- AuPb on amorphous Al2O3: r2SCAN (remark: a learned potential made the glass; this method failed a lab check: effective work function on HfO₂) effective work function of the metal on the dielectric 4.04 eV
- largely disordered HfRu gate electrode on amorphous alumina, interfacial oxygen 7 nm⁻²: r2SCAN (remark: a learned potential made the glass; this method failed its lab check) effective work function of the metal on the dielectric 3.919 eV
- SnTi gate electrode on amorphous hafnium oxide: r2SCAN (remark: a learned potential made the glass; this method failed a lab check: effective work function on HfO₂) effective work function of the metal on the dielectric 3.770 eV
- Hf3Pt gate electrode on amorphous silica: r2SCAN (remark: a learned potential made the glass) effective work function of the metal on the dielectric 3.698 eV, metal work function after separation from the dielectric 3.529 eV, unrelaxed work of adhesion 2.971 J m-2
- crystalline TiAlN2 gate electrode on amorphous hafnium silicate, interfacial oxygen 4.5 nm⁻²: r2SCAN (remark: a learned potential made the glass; this method failed its lab check) effective work function of the metal on the dielectric 5.025 eV
- Pt3Hf gate electrode on amorphous alumina: r2SCAN (remark: a learned potential made the glass; this method failed a lab check: effective work function on HfO₂) effective work function of the metal on the dielectric 4.889 eV
- crystalline MoRu on amorphous ZrO2: r2SCAN (remark: a learned potential made the glass; this method failed its lab check) effective work function of the metal on the dielectric 4.098 eV